DFT results

When SrZrN2 [#166] is calculated with DFT (r2SCAN), the average polar optical phonon (POP) energy is 65 meV and the mean energy of the phonon modes ⟨Eph⟩ is 36 meV.